Simulation summary

| Compound | Space group | System | Functional | Bulk modulus [GPa] | experimental value |
|---|---|---|---|---|---|
| tetragonal Sc$_4$TiAl$_5$ | P4/mmm | - | r²SCAN | 86 | - |
| hexagonal RbTaW$_2$Se$_6$ | P-62m | - | r²SCAN+rVV10 | 41 | - |
| trigonal LaSc$_3$Al$_8$ | P3m1 | - | r²SCAN | 84 | - |
| tetragonal MoAu$_8$ | I4/mmm | - | EAM (force field) | 160 | - |
| orthorhombic CaPbTi$_2$O$_6$ | Pmc2$_1$ | - | r²SCAN | 132 | - |
| tetragonal ScZn$_2$Si | P4/mmm | - | r²SCAN | 97 | - |
| CdZnSe2 | P-4m2 | - | r²SCAN+rVV10 | 60 | - |
| gamma-Au$_5$Zn$_8$ | - | - | r²SCAN | 126 | - |
| KCdSb | P4/nmm | - | r²SCAN+rVV10 | 27 | - |
| monoclinic lithium hexafluorozirconate | P2$_1$/c | - | r²SCAN | 66 | - |
| tetragonal Fe$_3$Ni$_2$ | I4/mmm | - | r²SCAN | 182 | Fe0.60Ni0.40 (alloy, Fm-3m): bulk modulus = 129 GPa (paramagnetic-state modulus) |
| orthorhombic LaY$_2$Mg$_3$Pt$_3$ | Amm2 | - | r²SCAN | 85 | - |
| hexagonal La$_5$Pb$_3$As | P6$_3$/mcm | - | r²SCAN | 51 | - |
| monoclinic NiTi$_2$O$_5$ | C2/c | - | r²SCAN+U | 193 | - |
| PbBiCrTiO6 | R3 | - | r²SCAN+U | 150 | - |
| monoclinic FeRuP$_4$ | P2/m | - | r²SCAN | 192 | - |
| ErV6Sn6 | P6/mmm | - | r²SCAN | 130 | - |
| hexagonal Y$_3$CoSi$_4$ | P-62c | - | r²SCAN | 87 | - |
| gamma-magnesium orthosilicate | - | - | r²SCAN+rVV10 | 195 | bulk modulus = 184 GPa (γ (γ-spinel), adiabatic) |
| cubic KSrHgBi | F-43m | - | r²SCAN+rVV10 | 27 | - |
| tetragonal Ni$_5$CdP | P4/mmm | lattice fixed to that of Ni$_5$InP | r²SCAN | 179 | - |
| monoclinic Sr$_2$Sc$_2$O$_5$ | C2/m | - | r²SCAN | 88 | - |
| trigonal Zn$_5$SeS$_4$ | P3m1 | - | r²SCAN | 75 | - |
| rhombohedral HgMg$_5$S$_4$Te$_2$ | R3 | - | PET-MAD-S 1.6+D3(BJ) (machine-learned potential) | 49 | - |
| InGa3N4 | I-42m | - | r²SCAN | 180 | - |
| orthorhombic MnCoSn | Cmcm | - | r²SCAN | 104 | - |
| trigonal MnFe$_4$Ga | P3m1 | - | r²SCAN | 141 | - |
| orthorhombic magnesium tetraboride (MgB$_4$) | Pnma | - | r²SCAN | 165 | - |
| tetragonal CaSF | I4/mmm | - | r²SCAN | 66 | - |
| Y6Bi2SbTe3 | C2/m | - | r²SCAN+rVV10 | 64 | - |
| trigonal BaSr$_2$NiSi$_2$O$_8$ | P-3m1 | - | GGA-PBEsol | 114 | - |
| monoclinic PbPoO$_3$ | Cc | - | r²SCAN+rVV10 | 62 | - |